{"formula": "Ca3 Ga2 O6", "sg": "P2₁/c", "xc": "DFT (PBEsol)", "total moment μ_tot [μB per formula unit]": 0.00}
{"formula": "Cu4 Li1 Ni7", "sg": "Pmm2", "xc": "DFT (PBEsol)", "remark": "another spin order may be lower", "total moment μ_tot [μB per formula unit]": 2.51}
{"formula": "In1 S4 Ta1", "sg": "P4₁22", "xc": "r²SCAN+rVV10", "total moment μ_tot [μB per formula unit]": 0.00}
{"formula": "Fe10 Si1", "sg": "C2/m", "xc": "HSE12", "total moment μ_tot [μB per formula unit]": 28.02}